DFT-r2SCAN predicts that AgSO4·H2O [P-1] has an electron band mass of 27.00 mₑ.

r²SCAN+rVV10 predicts that amorphous silicon boron oxynitride (B/(Si+B) = 0.08, N/(N+O) = 0.59) (remark: a learned potential made the glass) has an isochoric specific heat capacity from harmonic phonons at 100 K of 0.189 J/g·K, an isochoric specific heat capacity from harmonic phonons at 150 K of 0.341 J/g·K, an isochoric specific heat capacity from harmonic phonons at 200 K of 0.480 J/g·K, an isochoric specific heat capacity from harmonic phonons at 250 K of 0.603 J/g·K, an isochoric specific heat capacity from harmonic phonons at 300 K of 0.707 J/g·K and an isochoric specific heat capacity from harmonic phonons at 400 K of 0.867 J/g·K.

DFT-r2SCAN predicts that SrCaAg2 [Amm2] has a ħω_p of 4.49 eV, an rms Fermi velocity ⟨v_F²⟩^(1/2) of 5.91 ×10⁵ m/s, a λ × ρ0 of 16.1 ×10⁻¹⁶ Ω m², an ωp,min of 4.02 eV, a maximum plasma energy ħω_p of 5.21 eV and a ρ0λ along the best axis of 12.8 ×10⁻¹⁶ Ω m².

r²SCAN+U predicts that BiMg30NiO32 [Pmmm] has a shortest Mg–O bond length of 1.99 Å, a shortest Ni–O bond length of 2.16 Å and a shortest Bi–O bond length of 2.25 Å.

DFT-r2SCAN gives LaScAgZn [F-43m] a ħω_p of 3.81 eV, an rms Fermi velocity ⟨v_F²⟩^(1/2) of 4.10 ×10⁵ m/s and a λ × ρ0 of 14.3 ×10⁻¹⁶ Ω m².

Experimentally, SbSI (Pnma) has an optical gap of 1.95 eV (paraelectric, 300 K, optical absorption edge). r²SCAN+D4 predicts that paraelectric SbSI [Pnma] has a calculated Eg of 1.92 eV.

DFT-r2SCAN gives Fe4CoB2P [I4/mcm] an imaginary permittivity ε″ at 633 nm of 18.

DFT-r2SCAN gives Ir6Ga5Al [Immm] a shortest Ir–Ga bond length of 2.60 Å and a shortest Ir–Al bond length of 2.61 Å.

r²SCAN+SOC gives conduction electrons in AgMg2AlS4 [I-42m] an absolute Seebeck coefficient S(T = 300 K) at doping level N = 1e+18 cm⁻³ of -324 uV/K, an absolute Seebeck coefficient S(T = 300 K) at doping level N = 1e+19 cm⁻³ of -144 uV/K and an absolute Seebeck coefficient S(T = 300 K) at doping level N = 1e+20 cm⁻³ of -39 uV/K.

DFT-r2SCAN predicts that Mg2HgMnTe4 [P3m1] (remark: not the ground state) has a mean atomic volume of 33.8 Å^3/atom.

r²SCAN+rVV10 predicts that Ac3BiS3 [R3c] has a formation energy from the elements of -2.13 eV per atom.

r²SCAN+rVV10 with HSE06 band edges predicts that the monoclinic Ga2O3(100)/tetragonal AgIn5Se8(001) heterojunction has a VBO (Ga2O3 relative to AgIn5Se8) of -2.27 eV and a CBO (Ga2O3 relative to AgIn5Se8) of 0.720 eV.